DFT results

| crystal | space group | theory | result |
|---|---|---|---|
| cubic Al1 Lu3 N1 | Pm-3m | PBEsol | cell volume 96.07 Å³; number of formula units Z 1; volume per atom 19.21 Å³ |
| orthorhombic Al1 Co9 La2 | Cmmm | r²SCAN | cell volume 362.2 Å³; number of atoms in the cell 24 |
| Cu2InGaO4 | C2/m | PBEsol+U | cell volume 198.0 Å³; number of formula units Z 2; volume per atom 12.37 Å³ |
| LaNiO2 | P4/mmm | r²SCAN | cell volume (4 atoms) 52.56 Å³ |
| tetragonal Hf1 Ir2 Zn1 | P4/mmm | r²SCAN | cell volume (Z = 1) 61.24 Å³ |
| monoclinic F6 La1 Sc1 | P2/m | PET-MAD-S 1.6 (machine-learned potential) | cell volume (8 atoms) 118.4 Å³ |
| hexagonal Be3 Fe1 | P6_3/mmc | r²SCAN | cell volume 68.48 Å³; number of atoms in the cell 8 |
| monoclinic O7 Sc2 Si1 Sn1 | Cm | MACE-MPA-0 (machine-learned potential) | cell volume (Z = 2) 292.5 Å³ |
| tetragonal Al1 Mo1 Rh1 | I4mm | r²SCAN-L | cell volume 86.09 Å³; number of formula units Z 2 |
| trigonal Ge1 Pt3 Sn2 Ti3 | P3m1 | r²SCAN | cell volume 171.2 Å³; number of atoms in the cell 9; volume per atom 19.02 Å³ |
| cubic Bi1 O3 Rb3 | P2_13 | r²SCAN | cell volume 677.6 Å³; number of atoms in the cell 28 |
| orthorhombic tin ditelluride (SnTe2) | Pnnm | HSE06 | cell volume 219.9 Å³; number of formula units Z 2 |
| WMo2VS8 | Imm2 | PBE+D3(BJ) | cell volume 409.2 Å³; number of formula units Z 2 |
| cubic Mg2 Sc1 Y1 | Fm-3m | r²SCAN | cell volume 407.2 Å³; number of formula units Z 4; volume per atom 25.45 Å³ |
| orthorhombic N3 Th1 W1 | Pnma | r²SCAN | cell volume 250.2 Å³; number of atoms in the cell 20; volume per atom 12.51 Å³ |
| monoclinic C1 Ge3 Ti4 | Pm | PBEsol | cell volume 132.4 Å³; number of formula units Z 1 |